{"formula": "AuIn3", "sg": "Pm-3n, No. 223", "xc": "PBE", "unit cell volume (Z = 2) [Å³]": 198.4}
{"formula": "TlBi2Te4", "sg": "R-3m, No. 166", "xc": "rev-vdW-DF2", "volume of the conventional unit cell (hexagonal axes, 21 atoms) [Å³]": 716.9}
{"formula": "Nd3FeGaSe7", "sg": "P63", "xc": "r²SCAN", "conventional cell volume (Z = 2) [Å³]": 599.3}
{"formula": "Cs4SiBr3", "sg": "I-43m, No. 217", "xc": "r²SCAN", "conventional cell volume (Z = 8) [Å³]": 3013}
{"formula": "Li3Mn3TiO8", "sg": "P-1, No. 2", "xc": "r2SCAN+U", "unit cell volume [Å³]": 148.8, "number of formula units Z": 1, "volume per atom [Å³]": 9.920}
{"formula": "SrNiSn4", "sg": "Cmcm, No. 63", "xc": "r²SCAN", "unit-cell volume (24 atoms) [Å³]": 590.2, "volume per atom [Å³]": 24.59}
{"formula": "K2Te", "sg": "Fm-3m", "xc": "SCAN", "cell volume (Z = 4) [Å³]": 541.4}
{"formula": "BaAg2S2", "sg": "P-3m1, No. 164", "xc": "LDA", "unit-cell volume [Å³]": 111.8, "number of atoms in the cell": 5, "volume per atom [Å³]": 22.35}